Calculated properties

Q: What does r²SCAN give for Ag6InSb (No. 123)?
A: The ε2 at 0.5 eV excluding the intraband (Drude) term is 121, the ε2 at 0.75 eV excluding the intraband (Drude) term is 68, the ε2 at 1 eV excluding the intraband (Drude) term is 28, the ε2 at 1.25 eV excluding the intraband (Drude) term is 17, the ε2 at 1.5 eV excluding the intraband (Drude) term is 14 and the ε2 at 2 eV excluding the intraband (Drude) term is 13.

Task: estimate the r²SCAN result for K5AlGe8 (No. 166).
Answer: formation energy relative to the convex hull 38 meV atom⁻¹, atomization energy per atom 2.99 eV per atom and density 3.24 g/cm³

Task: estimate the r²SCAN+U result for nickel sulfate (No. 63).
Answer: elastic constant C11 257 GPa, elastic constant C12 64.9 GPa, elastic constant C13 74.3 GPa, elastic constant C22 155 GPa, elastic constant C23 42.3 GPa and elastic constant C33 123 GPa

Q: What does r²SCAN with HSE06 band edges give for S on the N site (S_N) in Zn4P6N12S (No. 217)?
A: The (-/+) charge transition level above the VBM is 4.17 eV and the (-/+) charge transition level below the CBM is 1.65 eV.

Task: estimate the r²SCAN + spin-orbit coupling result for holes in Ba3Ga2HfO8 (No. 164) (remark: The holes are so heavy that they may hop rather than move in bands, which the calculation assumes).
Answer: Seebeck coefficient α for a doping density of 1e+18/cm³ at 600 K 792 μV K⁻¹, Seebeck coefficient α for a doping density of 1e+19/cm³ at 600 K 593 μV K⁻¹, Seebeck coefficient α for a doping density of 1e+20/cm³ at 600 K 395 μV K⁻¹ and Seebeck coefficient α for a doping density of 1e+21/cm³ at 600 K 198 μV K⁻¹

Q: What does r²SCAN+rVV10 give for La2Te2S (Cmc21)?
A: The incompressibility is 51 GPa.

Q: What does rSCAN give for AgIrCu (No. 129) (remark: doubtful: it includes the strain energy of another functional's geometry)?
A: The formation energy from the elements is 0.3 eV per atom.

Q: What does r²SCAN+rVV10 give for GeSe(100) (Pnma) on an Ag4SiO4(101) (P4_2/n) substrate?
A: The W_sep is 0.991 J m⁻², the d_min (film–substrate) is 1.92 angstrom and the interface dipole potential step ΔV is -0.185 eV.